Calculated properties

r2SCAN run on Ga4AlSb5 (No. 8) finished: unit cell volume = 580.0 Å³, number of formula units Z = 2
PBEsol run on cesium hexafluororhenate(IV) (No. 164) finished: cell volume = 167.6 Å³, number of formula units Z = 1
MACE-MPA-0 (machine-learned potential) run on YIn2Ga2As5 (No. 71) finished: unit cell volume = 443.9 Å³, number of formula units Z = 2
r2SCAN+U+rVV10 run on nickel orthoarsenate (No. 64) finished: cell volume V = 540.8 Å³, number of formula units Z = 4
RPBE run on fluorite-type PtSn2 (No. 225) finished: volume of the unit cell (12 atoms) = 286.5 Å³
r2SCAN run on TlInF6 (R-3) finished: unit cell volume (hexagonal axes) = 360.1 Å³, number of formula units Z = 3
PBE+U run on Li2Ni2BiO6 (No. 20) finished: unit cell volume = 499.4 Å³, number of atoms in the cell = 44, volume per atom = 11.35 Å³
r2SCAN+U run on FrZnCrF6 (Imma) finished: conventional cell volume = 562.0 Å³, number of formula units Z = 4, volume per atom = 15.61 Å³
r2SCAN run on Ti2Ta2Ru2Co3Ni3 (No. 1) finished: unit-cell volume = 156.2 Å³, number of atoms in the cell = 12, volume per atom = 13.01 Å³
r2SCAN run on Al4CoNi (P2/m) finished: conventional cell volume (6 atoms) = 76.51 Å³
r2SCAN run on hafnium lead carbide MAX phase finished: volume of the conventional unit cell (8 atoms) = 143.6 Å³, volume per atom = 17.95 Å³
r2SCAN+rVV10 run on molybdic oxide-II finished: cell volume V = 98.80 Å³, number of atoms in the cell = 8, volume per atom = 12.35 Å³
PBEsol run on ordered Mg2Ge0.5Si0.5O4 (No. 156) finished: unit cell volume = 150.3 Å³, number of atoms in the cell = 14
r2SCAN+U run on FeSc3O6 (No. 2) finished: volume of the conventional unit cell (80 atoms) = 923.2 Å³
BLYP run on HfZrRh6 (No. 123) finished: unit cell volume = 129.3 Å³, number of formula units Z = 1
PBEsol run on alpha-boron suboxide finished: unit-cell volume (hexagonal axes, 42 atoms) = 306.3 Å³, volume per atom = 7.292 Å³